With r2SCAN+rVV10, we obtain for SrY6OsBr12 (R-3) an Y–Os nearest-neighbor distance of 2.67 Å, an Y–Br nearest-neighbor distance of 2.90 Å and a Sr–Br nearest-neighbor distance of 3.03 Å.